Computed values

Calculations on MoO<sub>4</sub>H<sub>2</sub> (No. 36) with r2SCAN+D4 yield a magnetic moment of 0.00 μB/formula unit.

With r2SCAN, we obtain for V15WC8 (Cm) a magnetic moment of 0.00 μB/formula unit.

Calculations on Sc<sub>3</sub>S<sub>2</sub> (No. 166) with r2SCAN yield a magnetic moment of 0.84 μB/formula unit.

Calculations on GaCuMg (No. 194) with PBEsol yield a magnetic moment of 0.00 μB/formula unit.